Calculated properties

compound; space group; theory; remark; Pugh ratio (K/G); longitudinal sound velocity vL [km/s]; shear wave velocity [km/s]; average speed of sound [km/s]; characteristic Debye temperature Θ [K]; κ_min [W/m-K]
La2Co4GeSi3; P4mm; r²SCAN; metallic, and in good metals electrons carry most of the heat; 1.51; 5.51; 3.27; 3.62; 424; 1.0